Computed values

With r²SCAN+U, we obtain for FeB4O7 (P21/m) (at 600 K) a cubic anharmonic force as a percentage of the harmonic force at classical thermal displacements of 14, a percent of heat-carrying phonon scattering due to four-phonon processes of 10 and a coherence contribution to lattice thermal conductivity in percent of 21.
Calculations on ZnInGaS$_{4}$ (I$\bar{4}$, No. 82) (T/K = 300) with r2SCAN yield a cubic anharmonic force as a percentage of the harmonic force at classical thermal displacements of 19, a percent of heat-carrying phonon scattering due to four-phonon processes of 10 and a coherence contribution to lattice thermal conductivity in percent of 1.
With r²SCAN+U, we obtain for CaFeO2Cl (C2/m) (at 600 K) a cubic anharmonic force as a percentage of the harmonic force at classical thermal displacements of 25, a percent of heat-carrying phonon scattering due to four-phonon processes of 16 and a coherence contribution to lattice thermal conductivity in percent of 17.
With r2SCAN, we obtain for MgZn$_{2}$CrN$_{4}$ (Pmn2$_{1}$, No. 31) (T/K = 300) a cubic anharmonic force as a percentage of the harmonic force at classical thermal displacements of 16, a percent of heat-carrying phonon scattering due to four-phonon processes of 5 and a coherence contribution to lattice thermal conductivity in percent of 1.
With r²SCAN+U, we obtain for Mn2Al4Si5O18 (Cccm) (at 300 K) a cubic anharmonic force as a percentage of the harmonic force at classical thermal displacements of 13, a percent of heat-carrying phonon scattering due to four-phonon processes of 10 and a coherence contribution to lattice thermal conductivity in percent of 15.
Calculations on Y2Mn2O7 (Fd-3m) (at 300 K) with r²SCAN+U yield a cubic anharmonic force as a percentage of the harmonic force at classical thermal displacements of 13, a percent of heat-carrying phonon scattering due to four-phonon processes of 14 and a coherence contribution to lattice thermal conductivity in percent of 10.
Calculations on chalcopyrite ZnGeAs$_{2}$ (I$\bar{4}$2d, No. 122) (T/K = 300) with r2SCAN yield a cubic anharmonic force as a percentage of the harmonic force at classical thermal displacements of 17, a percent of heat-carrying phonon scattering due to four-phonon processes of 9 and a coherence contribution to lattice thermal conductivity in percent of 1.
With r²SCAN+rVV10, we obtain for ordered Cd$_{0.5}$Zn$_{0.5}$Se (Cm, No. 8) (T/K = 300) a cubic anharmonic force as a percentage of the harmonic force at classical thermal displacements of 23, a percent of heat-carrying phonon scattering due to four-phonon processes of 20 and a coherence contribution to lattice thermal conductivity in percent of 2.
Calculations on FeOF (Pmn2$_{1}$, No. 31) (T/K = 600) with r²SCAN+U yield a cubic anharmonic force as a percentage of the harmonic force at classical thermal displacements of 23, a percent of heat-carrying phonon scattering due to four-phonon processes of 15 and a coherence contribution to lattice thermal conductivity in percent of 14.
Calculations on ordered InSb$_{0.5}$P$_{0.5}$ (I$\bar{4}$2d, No. 122) (T/K = 600) with r²SCAN+rVV10 yield a cubic anharmonic force as a percentage of the harmonic force at classical thermal displacements of 26, a percent of heat-carrying phonon scattering due to four-phonon processes of 25 and a coherence contribution to lattice thermal conductivity in percent of 2.
Calculations on cubic pyrochlore Y$_{2}$Ge$_{2}$O$_{7}$ (T/K = 300) with r2SCAN yield a cubic anharmonic force as a percentage of the harmonic force at classical thermal displacements of 12, a percent of heat-carrying phonon scattering due to four-phonon processes of 8 and a coherence contribution to lattice thermal conductivity in percent of 8.
Calculations on SbOSe (C2, No. 5) (T/K = 300) with r²SCAN+rVV10 yield a cubic anharmonic force as a percentage of the harmonic force at classical thermal displacements of 18, a percent of heat-carrying phonon scattering due to four-phonon processes of 10 and a coherence contribution to lattice thermal conductivity in percent of 4.